{"formula": "Sr2CrO2Cl2", "sg": "I4/mmm", "xc": "PBEsol+SOC", "remark": "not the ground state", "highest spin magnetic moment among all atomic sites [μB]": 3.441, "magnitude of the largest atomic orbital magnetic moment [μB]": 0.039}
{"formula": "K2BaNb2O7", "sg": "I4/mmm", "xc": "r2SCAN meta-GGA", "in-plane (ab) electron effective mass [m_0]": 0.32}
{"formula": "SiGeO4", "sg": "I-4", "case": "+5.4% shear strain between [100] and [001]", "xc": "HSE06 hybrid DFT", "mean nearest-neighbour (NN) spacing [Å]": 1.636, "shortest Ge–neighbor distance in the first coordination shell [Å]": 1.728, "longest Ge bond length in the first coordination shell [Å]": 1.730}
{"formula": "Ga4Al4TeSe7", "sg": "P3m1", "case": "+1.5% equibiaxial strain in (0001), other strain components zero", "xc": "r²SCAN+D3(BJ)", "calculated band gap [eV]": 1.3}
{"formula": "KFeTi2O6", "sg": "C2/c", "xc": "r²SCAN+U", "titanium electric field gradient (Vzz) [×10²¹ V/m²]": -1.63, "EFG asymmetry parameter η at the Ti site": 0.94, "unsigned quadrupole coupling constant (QCC) of Ti [MHz]": 9.75, "highest nuclear quadrupole resonance frequency of titanium [MHz]": 1.89}
{"formula": "yttrium oxytelluride", "sg": "I4/mmm", "case": "fixed U2O2Te cell", "xc": "DFT (PBEsol)", "mean nearest-neighbour (NN) spacing [Å]": 2.448, "mean Y-site bond distance (CN = 4) [Å]": 2.217}
{"formula": "LaMgAu4In2", "sg": "R-3m", "xc": "r2SCAN meta-GGA", "bulk modulus B [GPa]": 84}
{"formula": "ditantalum silicide", "sg": "I4/mcm", "expt.": "formation enthalpy = -125.5 kJ/mol (298 K)", "xc": "AM05", "remark": "doubtful: it includes the strain energy of another functional's geometry", "formation enthalpy [eV per atom]": -0.6}
{"formula": "LiCu3MnSe4", "sg": "P-43m", "xc": "r2SCAN meta-GGA", "lithium electric field gradient (Vzz) [×10²¹ V/m²]": 0.00, "copper electric field gradient (Vzz) [×10²¹ V/m²]": -2.12, "EFG asymmetry parameter η at the Cu site": 0.00, "unsigned quadrupole coupling constant (QCC) of Cu [MHz]": 11.3, "highest nuclear quadrupole resonance frequency of copper [MHz]": 5.63, "manganese electric field gradient (Vzz) [×10²¹ V/m²]": 0.00}
{"formula": "Pd3Sn/Si(111) metal-semiconductor junction", "xc": "r2SCAN meta-GGA", "interfacial energy γ [J/m2]": 0.00}
{"formula": "K2AgNbS4", "sg": "Fddd", "xc": "r²SCAN+rVV10", "energy above hull (E_hull) [meV per atom]": 37, "cohesive energy [eV per atom]": 4.14, "density [g/cc]": 3.08}
{"formula": "Sc2FeNiC", "sg": "P4/mmm", "xc": "r2SCAN meta-GGA", "largest sphere-integrated spin magnetic moment [μB]": 1.75}